Task: estimate the HSEsol result for Re3Si (Fm-3m, cubic).
Answer: C44 72.51 GPa, isotropic Poisson ratio (VRH) 0.407, longitudinal sound velocity vl (polycrystalline) 5.100 km/s, aggregate shear-wave velocity VS 2.021 km/s and elastic Debye temperature θD 285.1 K

Q: What does PET-OMat-S (machine-learned potential) give for Pt5Cu3 (R-3m, rhombohedral)?
A: The C44 is 56.65 GPa, the isotropic Poisson ratio (VRH) is 0.349, the longitudinal sound velocity vl (polycrystalline) is 4.321 km/s, the aggregate shear-wave velocity VS is 2.079 km/s and the elastic Debye temperature θD is 286.2 K.

Q: What does PET-OMAD-S (machine-learned potential) give for Hf2PdAg3 (P4mm)?
A: The C44 is 63.86 GPa and the isotropic Poisson ratio (VRH) is 0.393.

Task: estimate the PET-OMAD-S (machine-learned potential) result for ZrNb2AlC2 (P6_3/mmc, hexagonal).
Answer: C44 135.2 GPa, isotropic Poisson ratio (VRH) 0.228, longitudinal sound velocity vl (polycrystalline) 7.001 km/s, aggregate shear-wave velocity VS 4.159 km/s and elastic Debye temperature θD 570.6 K